With PBEsol+U+V (each end's U and V by linear response), we obtain for Na2V2(PO4)(SO4)F3 in No. 22 (element: Na) an average voltage for full Na extraction (PBEsol+U+V) of 4.34 V.